First-principles data

PBEsol run on SbInS2 [P-6m2, hexagonal] finished: unit cell volume (Z = 1) = 101.2 Å³, volume per atom = 25.30 Å³